formula & symmetry & theory & calculated direct gap E_g^dir [eV] \\
\hline
As₂Cu₃Na₃ & R3̄m & HSE06 & 1.17 \\
CdMoO₆Se & P2₁ & HSE06 & 4.90 \\